Calculated properties

## tetragonal Pd8Ge [I4/mmm, No. 139]
RPBE results
remark: on (301)
electrochemical double layer capacitance per unit area at the RPBE level: 15.3 μF/cm²
E_pzc from RPBE: 0.19 V